Computed values

PBE run on ThCr2Si2-type PrCo2Si2 finished: volume of the conventional unit cell (10 atoms) = 157.5 Å³
r2SCAN+rVV10 run on Cs2MnF6 (caesium hexafluoromanganate(IV)) (Fm-3m, cubic) finished: cell volume V = 684.7 Å³, number of atoms in the cell = 36
r2SCAN+rVV10 run on Ba2InO3Cl (P4/nmm, tetragonal) finished: unit cell volume = 266.3 Å³, number of atoms in the cell = 14, volume per atom = 19.02 Å³
rSCAN run on B1 titanium(IV) carbide finished: volume of the unit cell (8 atoms) = 80.81 Å³, volume per atom = 10.10 Å³